Computed values

* Sc<sub>3</sub>TiMnP<sub>5</sub> (No. 156): r²SCAN+rVV10 cell volume (Z = 8) 1385 Å³
* TaNb<sub>7</sub>Ru (No. 44): r2SCAN cell volume V 313.1 Å³, number of formula units Z 2, volume per atom 17.40 Å³
* Ge<sub>2</sub>ZrTiO<sub>8</sub> (No. 25): PBEsol unit cell volume 133.8 Å³, number of formula units Z 1
* Ruddlesden-Popper Ba<sub>2</sub>SnO<sub>4</sub>: PBEsol volume of the unit cell 226.8 Å³, number of formula units Z 2
* WC-type MoN (P-6m2): MACE-MPA-0 (machine-learned potential) unit cell volume (2 atoms) 19.84 Å³
* MnP-type VAs (No. 62): PBE cell volume V 122.5 Å³, number of formula units Z 4, volume per atom 15.31 Å³
* C<sub>15</sub>H<sub>15</sub>N<sub>5</sub>O<sub>4</sub> (No. 2): r²SCAN+rVV10 unit-cell volume 698.9 Å³, number of formula units Z 2
* Pt5FeZn4 (P4/mmm): r2SCAN cell volume 141.7 Å³, number of formula units Z 1
* BaV2Sb2 (I4/mmm): r²SCAN+rVV10 cell volume V 274.8 Å³, number of formula units Z 2
* Ni2Zn2Ge (P-3m1): r2SCAN cell volume V (5 atoms) 67.25 Å³, volume per atom 13.45 Å³
* Hf<sub>4</sub>PdCd (No. 12): PBE cell volume (Z = 2) 249.5 Å³
* GeSi<sub>3</sub>O<sub>8</sub> (No. 12): PBE conventional cell volume 202.7 Å³, number of formula units Z 2, volume per atom 8.448 Å³
* BaHfP<sub>2</sub> (No. 12): HSEsol+SOC cell volume V (Z = 2) 190.5 Å³, volume per atom 23.81 Å³
* 1T-SnSe<sub>2</sub> (No. 164): rev-vdW-DF2 unit-cell volume (3 atoms) 78.67 Å³
* Mg<sub>4</sub>Ag<sub>5</sub>Ga<sub>2</sub> (No. 10): r2SCAN volume of the unit cell 199.8 Å³, number of atoms in the cell 11
* cubic V<sub>3</sub>Si: PBEsol unit cell volume 100.5 Å³, number of atoms in the cell 8
* Sr<sub>2</sub>Bi<sub>2</sub>O<sub>5</sub> (No. 62): r²SCAN+D3 unit cell volume (Z = 4) 669.2 Å³, volume per atom 18.59 Å³
* Bi<sub>2</sub>Sb<sub>2</sub>STe<sub>5</sub> (No. 8): LDA cell volume 617.8 Å³, number of formula units Z 2
* AlPtS<sub>2</sub> (No. 166): PBEsol unit-cell volume (hexagonal axes, Z = 3) 208.8 Å³
* GeSb<sub>3</sub> (No. 166): HSEsol volume of the unit cell (hexagonal axes, Z = 6) 662.9 Å³
* BaCo4SnO7 (F-43m): r²SCAN+U volume of the conventional unit cell (52 atoms) 673.9 Å³
* Rh<sub>2</sub>CoAl<sub>3</sub> (No. 164): r2SCAN volume of the conventional unit cell (6 atoms) 75.76 Å³
* Rb<sub>2</sub>KInI<sub>2</sub>Br<sub>2</sub> (No. 10): HSE06 volume of the conventional unit cell 354.6 Å³, number of atoms in the cell 8
* MgCd2ZnSe4 (I-4): PET-OMAD-S+D3(BJ) (machine-learned potential) unit cell volume 403.9 Å³, number of atoms in the cell 16